Calculated properties

Calculations on C14H9F5N2O2 (P2_1) with HSE yield a computed bandgap energy of 4.87 eV. Calculations on cesium sodium scandium chloride (Cs3NaSc2Cl9) (P-3m1) with HSE yield a computed bandgap energy of 0.00 eV. Calculations on the Nb-Mo compound NbMo8 (I4/mmm) ((001) plane strained biaxially by +1%) with r²SCAN yield a computed bandgap energy of 0.00 eV. With HSE, we obtain for PtC4O2N2H10Cl2 (P-1) a computed bandgap energy of 4.32 eV. Calculations on LaNi2Al5 (Immm) with PBEsol+DMFT yield a computed bandgap energy of 0.00 eV. With HSE, we obtain for Mn4GeC2As (P-6m2) a computed bandgap energy of 0.00 eV. With HSE, we obtain for magnesium zinc antimonide (MgZn2Sb3) (P2_1/c) a computed bandgap energy of 0.81 eV. With HSE, we obtain for copper tin gallium phosphide (Cu2SnGaP4) (I-4) a computed bandgap energy of 0.00 eV. Calculations on CsNa2Y2(BO3)(PO4)2 (Cmcm) with r²SCAN yield a computed bandgap energy of 5.69 eV. Calculations on CaSb3O4Br3 (I4mm) with HSE yield a computed bandgap energy of 1.69 eV. Calculations on barium yttrium oxide (Ba3Y2O6) (Pbam) with HSE yield a computed bandgap energy of 4.00 eV. Calculations on SrGe3Cl8 (Cm) with r2SCAN+rVV10 yield a computed bandgap energy of 2.69 eV. Calculations on hafnium tungsten selenide (Hf9W4Se) (P6_3/mmc) with HSE yield a computed bandgap energy of 0.00 eV. With GGA-PBEsol, we obtain for the Y-Pt-Sn compound YPtSn (P6_3mc) a computed bandgap energy of 0.00 eV. Calculations on strontium bismuth telluride (SrBi2Te4) (Cmcm) with r2SCAN+rVV10 yield a computed bandgap energy of 0.79 eV. Calculations on Cr2PdTe6 (P-31m) with PBEsol+DMFT yield a computed bandgap energy of 0.00 eV. Calculations on Ca2VO3 (P-3m1) with GW (G0W0 from r2SCAN) yield a computed bandgap energy of 3.01 eV. Calculations on SnMo3SSe7 (P3m1) with HSE12s yield a computed bandgap energy of 0.00 eV. With HISS, we obtain for vanadium aluminum carbide (V5Al2C3) (R-3m) (+3% [1-100]/[11-20] shear strain) a computed bandgap energy of 0.00 eV. Calculations on Lu3PBi2 (P-3m1) (-2.25% biaxial strain in the (0001) plane, other dimensions held) with GGA-PBEsol yield a computed bandgap energy of 0.00 eV. Calculations on LiAgIn2Te4 (I-42m) with HSE yield a computed bandgap energy of 1.22 eV. Calculations on KScSiSe4 (P21/m) with HSE yield a computed bandgap energy of 2.29 eV. With HSE, we obtain for half-Heusler HfRhAs (1 1 0) (10.6 Å thick) a computed bandgap energy of 0.19 eV. With r²SCAN, we obtain for YMg14Cu (P-6m2) a computed bandgap energy of 0.00 eV.